DFT results

* Rh5Hf4Sc [P4/mmm, No. 123]: r2SCAN shortest Hf–Rh bond length 2.78 angstrom, shortest Sc–Rh bond length 2.84 angstrom
* C6H8N2O6 [C2/c]: r2SCAN+rVV10 shortest H–O bond length 0.97 angstrom, shortest C–H bond length 1.08 angstrom, shortest C–O bond length 1.22 angstrom, shortest C–N bond length 1.33 angstrom
* CeKBr4 [C2/m, No. 12]: r2SCAN+rVV10 shortest Ce–Br bond length 2.86 angstrom, shortest K–Br bond length 3.26 angstrom
* SbP2O6F2 [P-3, No. 147]: r2SCAN+rVV10 shortest P–O bond length 1.52 angstrom, shortest P–F bond length 1.54 angstrom, shortest Sb–O bond length 2.11 angstrom
* Mn2VTiAs4 [P2/m, No. 10]: r2SCAN shortest V–As bond length 2.57 angstrom, shortest Mn–As bond length 2.58 angstrom, shortest Ti–As bond length 2.60 angstrom
* AgPd6W [P4/mmm, No. 123]: r2SCAN Pd–Pd nearest-neighbor distance 2.70 angstrom, shortest W–Pd bond length 2.70 angstrom, shortest Pd–Ag bond length 2.78 angstrom
* GaPd2Sr2 [C2/c, No. 15]: r2SCAN shortest Pd–Ga bond length 2.58 angstrom, shortest Sr–Pd bond length 3.15 angstrom
* YCu2O4 [I41/a]: r2SCAN shortest Cu–O bond length 1.87 angstrom, shortest Y–O bond length 2.37 angstrom